Calculated properties

Formula & Symmetry & Case & Functional & Remark & Result \\
\hline
MgZnSe2 & P3m1 & Se vacancy, site 1a at 0 0 0.62, in the growth that favours it most & r²SCAN+rVV10 with HSE06 band edges & further charges may be stable & formation energy with Fermi level at valence band top (charge +2) -1.10 eV; formation energy with Fermi level at valence band top (charge 0) 2.51 eV; formation energy with Fermi level at valence band top (charge -1) 5.25 eV; formation energy with Fermi level at valence band top (charge -2) 7.89 eV \\
Ga2Si2O7 & P21/c & Mg on Ga's site, in the growth that favours it most & r²SCAN with HSE06 band edges & - & formation energy with Fermi level at valence band top (charge +1) 1.69 eV; formation energy with Fermi level at valence band top (charge 0) 1.73 eV; formation energy with Fermi level at valence band top (charge -1) 3.28 eV \\
orthorhombic GaAlO3 & #33 & Cr_Ga, 4a (0.18, 0.15, 0), allowed μ_i giving the lowest defect ΔH_f & r²SCAN with HSE06 band edges & - & formation energy with Fermi level at valence band top (charge +3) -2.85 eV; formation energy with Fermi level at valence band top (charge +2) -2.29 eV; formation energy with Fermi level at valence band top (charge +1) -1.14 eV; formation energy with Fermi level at valence band top (charge 0) 1.46 eV; formation energy with Fermi level at valence band top (charge -1) 5.98 eV \\
monoclinic GaAl3N4 & #6 & N_i, growth conditions most conducive to defect formation & r²SCAN with HSE06 band edges & - & formation energy with Fermi level at valence band top (charge +2) 3.02 eV; formation energy with Fermi level at valence band top (charge 0) 5.73 eV; formation energy with Fermi level at valence band top (charge -1) 8.53 eV; formation energy with Fermi level at valence band top (charge -3) 18.76 eV \\
NiAs-type MgTe & - & V_Te, growth conditions most conducive to defect formation & r²SCAN+rVV10 with HSE06 band edges & further charges may be stable & formation energy with Fermi level at valence band top (charge +2) -0.99 eV; formation energy with Fermi level at valence band top (charge +1) 0.39 eV \\
cubic CdZn7Se8 & #216 & Pr_Cd, growth conditions most conducive to defect formation & r²SCAN with HSE06 band edges & further charges may be stable & formation energy with Fermi level at valence band top (charge +1) 0.30 eV; formation energy with Fermi level at valence band top (charge 0) 2.49 eV \\
K3B6O10Br & R3m & O vacancy, site 3a at 0 0 0.66, in the growth that favours it most & r²SCAN with HSE06 band edges & further charges may be stable & formation energy with Fermi level at valence band top (charge +2) -3.22 eV; formation energy with Fermi level at valence band top (charge +1) -0.08 eV; formation energy with Fermi level at valence band top (charge 0) 3.06 eV \\
cubic double perovskite Ba2MgWO6 & - & Li_Mg, growth conditions most conducive to defect formation & r²SCAN with HSE06 band edges & - & formation energy with Fermi level at valence band top (charge -1) 1.62 eV \\
rhombohedral DyOF & - & V_F, growth conditions most conducive to defect formation & r²SCAN with HSE06 band edges & further charges may be stable & formation energy with Fermi level at valence band top (charge +1) -4.58 eV; formation energy with Fermi level at valence band top (charge -1) 6.18 eV \\
monoclinic Sr6Y2Ga4O15 & #5 & Mg_Ga, Wyckoff 4c, x = 0.19, y = 0.07, z = 0.76, in the chemical potential limit that most favors the defect & r²SCAN with HSE06 band edges & - & formation energy with Fermi level at valence band top (charge +1) 1.03 eV; formation energy with Fermi level at valence band top (charge 0) 1.85 eV; formation energy with Fermi level at valence band top (charge -1) 2.90 eV \\
Ba6SrZr(BO3)6 & R-3 & Al on Zr's site, in the growth that favours it most & r²SCAN with HSE06 band edges & further charges may be stable & formation energy with Fermi level at valence band top (charge -1) 1.90 eV \\
orthorhombic Zn2SnSiN4 & #31 & Li_Zn, Δμ from equilibrium with the host's decomposition products & r²SCAN with HSE06 band edges & further charges may be stable & formation energy with Fermi level at valence band top (charge +1) 2.68 eV; formation energy with Fermi level at valence band top (charge 0) 2.11 eV; formation energy with Fermi level at valence band top (charge -1) 2.55 eV \\
beta-PbTeO3 & - & holmium substituting for lead, optimal growth conditions for forming the defect & r²SCAN with HSE06 band edges & - & formation energy with Fermi level at valence band top (charge +1) -1.28 eV; formation energy with Fermi level at valence band top (charge 0) 1.94 eV; formation energy with Fermi level at valence band top (charge -1) 5.25 eV \\
triclinic Na4GeO4 & #2 & Yb_Na, 2i site, fractional coordinates 0.26, 0.24, 0.01, growth regime where this defect forms most readily & r²SCAN with HSE06 band edges & further charges may be stable & formation energy with Fermi level at valence band top (charge +2) -4.01 eV; formation energy with Fermi level at valence band top (charge +1) -1.94 eV \\
monoclinic Ba2GaGeN & #11 & H_i, growth conditions most conducive to defect formation & r²SCAN+rVV10 with HSE06 band edges & - & formation energy with Fermi level at valence band top (charge 0) 0.62 eV; formation energy with Fermi level at valence band top (charge -1) 1.05 eV \\
ZnGeO3 ilmenite & - & Al_Ge, growth conditions most conducive to defect formation & r²SCAN with HSE06 band edges & further charges may be stable & formation energy with Fermi level at valence band top (charge 0) 2.11 eV; formation energy with Fermi level at valence band top (charge -1) 3.13 eV \\